First-principles data

1. zinc rhodate spinel, temperature: 900, bands: hse06, carriers: electrons, doping: 19: r2SCAN's bands fitted to HSE06's (with spin-orbit coupling) bandgap of the input band structure (HSE06 with SOC) 2.92 eV
2. AgZn2AlSe4 [I-42m]: r2SCAN's bands fitted to HSE06's (with spin-orbit coupling) bandgap of the input band structure (HSE06 with SOC) 2.20 eV
3. GeSiTe3 [R-3, no. 148], temperature: 600, bands: hse06, carriers: electrons, doping: 19: r2SCAN's bands fitted to HSE06's (with spin-orbit coupling) bandgap of the input band structure (HSE06 with SOC) 1.51 eV